First-principles data

## Ba3SiO5 (tribarium silicate) (No. 140), substitutional carbon on the oxygen site, 16l Wyckoff site, x = 0.13, y = 0.63, z = 0.34
r²SCAN with HSE06 band edges results
free-to-bound emission linewidth at 300 K (electron capture in charge state 0): 0.60 eV